We ran r2SCAN+rVV10 with HSE06 band edges on the AgGaTe2(101)/KBr(100) heterojunction and found that its valence offset (film less substrate) is 2.00 eV and its conduction offset (film less substrate) is -2.46 eV.
When the PbZrO3(011)/CaMg2As2(0001) heterojunction is calculated with r2SCAN+rVV10 with HSE06 band edges, the valence offset (film less substrate) is -2.13 eV and the conduction offset (film less substrate) is -0.44 eV.
We ran r2SCAN+rVV10 with HSE06 band edges on the K2MgH4(001)/Cu2ZnSnS4(100) heterojunction and found that its valence offset (film less substrate) is -1.04 eV and its conduction offset (film less substrate) is 2.24 eV.
When the RbLuO2(10-14)/YOF(0001) heterojunction, lattice match 2 is calculated with r2SCAN+rVV10 with HSE06 band edges, the valence offset (film less substrate) is 1.17 eV and the conduction offset (film less substrate) is -0.322 eV.
We ran r2SCAN+rVV10 with HSE06 band edges on Cmcm AgCuS(100) on R-3m KYS2(0001) and found that its valence offset (film less substrate) is 0.153 eV and its conduction offset (film less substrate) is -1.97 eV.
When the ZnSiAs2(110)/GdGaO3(001) heterojunction, lattice match 2 is calculated with r2SCAN+rVV10 with HSE06 band edges (remark: 4f levels left out), the valence offset (film less substrate) is 3.53 eV and the conduction offset (film less substrate) is -0.596 eV.
When the LiCoO2(10-14)/SnF4(001) heterojunction is calculated with r2SCAN+rVV10 with HSE06 band edges, the valence offset (film less substrate) is 3.58 eV and the conduction offset (film less substrate) is 2.29 eV.
When the AlAs(110)/Ga2AsP(112) [zincblende (110)] heterojunction, lattice match 2 is calculated with r2SCAN+rVV10 (remark: not checked against measurements), the valence offset (film less substrate) is -0.31 eV and the conduction offset (film less substrate) is -0.03 eV.
When the SrNb2O6(010)/AlAs(110) heterojunction is calculated with r2SCAN+rVV10 with HSE06 band edges, the valence offset (film less substrate) is -2.65 eV and the conduction offset (film less substrate) is -0.116 eV.
When the NaBr(100)/PrOBr(001) heterojunction is calculated with r2SCAN+rVV10 with HSE06 band edges (remark: 4f levels left out), the valence offset (film less substrate) is 0.480 eV and the conduction offset (film less substrate) is 0.439 eV.
When the AlPO4(0001)/HfS2(0001) heterojunction is calculated with r2SCAN+rVV10 with HSE06 band edges, the valence offset (film less substrate) is -1.31 eV and the conduction offset (film less substrate) is 4.69 eV.
When F-43m BN(110) on Fm-3m PbSe(110) is calculated with r2SCAN+rVV10 with HSE06 band edges, the valence offset (film less substrate) is -2.40 eV and the conduction offset (film less substrate) is 3.08 eV.
When I-4 ZnGa2Te4(100) on F-43m InP(100) is calculated with r2SCAN+rVV10 with HSE06 band edges, the valence offset (film less substrate) is 0.0705 eV and the conduction offset (film less substrate) is 0.228 eV.
When C2/m AlNbO4(001) on P-4m2 InGaAs2(001) [zincblende (100)] is calculated with r2SCAN+rVV10 with HSE06 band edges, the valence offset (film less substrate) is -4.54 eV and the conduction offset (film less substrate) is 0.0127 eV.
We ran r2SCAN+rVV10 with HSE06 band edges on I41/amd Mg2NF(001) on Fm-3m NaI(100) and found that its valence offset (film less substrate) is 1.53 eV and its conduction offset (film less substrate) is 0.73 eV.
When the CsF(110)/InGaZnO4(11-20) heterojunction is calculated with r2SCAN+rVV10 with HSE06 band edges, the valence offset (film less substrate) is -1.16 eV and the conduction offset (film less substrate) is 3.20 eV.
When the Xe(110)/Ag2O3(010) heterojunction is calculated with r2SCAN+rVV10 with HSE06 band edges, the valence offset (film less substrate) is -1.10 eV and the conduction offset (film less substrate) is 4.17 eV.
We ran r2SCAN+rVV10 with HSE06 band edges on the BeSiN2(120)/CdAs2(110) heterojunction and found that its valence offset (film less substrate) is -2.32 eV and its conduction offset (film less substrate) is 3.28 eV.
We ran r2SCAN+rVV10 with HSE06 band edges on the BAs(110)/MgRh2O4(110) heterojunction and found that its valence offset (film less substrate) is 0.67 eV and its conduction offset (film less substrate) is -0.69 eV.
We ran r2SCAN+rVV10 with HSE06 band edges on the TiO2(100) (P42/mnm)/MgTe(10-10) heterojunction and found that its valence offset (film less substrate) is -2.39 eV and its conduction offset (film less substrate) is -2.13 eV.
We ran r2SCAN+rVV10 with HSE06 band edges on the K2O(111)/ZnSe(110) heterojunction and found that its valence offset (film less substrate) is 1.89 eV and its conduction offset (film less substrate) is 2.76 eV.
We ran r2SCAN+rVV10 with HSE06 band edges on the AlF3(10-14)/GaP(110) heterojunction and found that its valence offset (film less substrate) is -6.81 eV and its conduction offset (film less substrate) is 1.73 eV.
We ran r2SCAN+rVV10 with HSE06 band edges on the Al5C3N(0001)/Ge(111) heterojunction, lattice match 2 and found that its valence offset (film less substrate) is -1.73 eV and its conduction offset (film less substrate) is -0.102 eV.
When the hexagonal Si3N4(10-10)/Ge2Sb2Te5(0001) heterojunction is calculated with r2SCAN+rVV10 with HSE06 band edges, the valence offset (film less substrate) is -1.85 eV and the conduction offset (film less substrate) is 3.60 eV.